formula, space group, method, cell volume per atom [Å³ per atom]
Nb1 Ta6 Ti1, No. 38, r2SCAN, 18
Fe2 La2 N1 Si2, No. 12, r2SCAN, 18
As3 Cu2 Ge2 P1, No. 5, r2SCAN, 21
O4 Ta1 Zr1, No. 14, r2SCAN, 12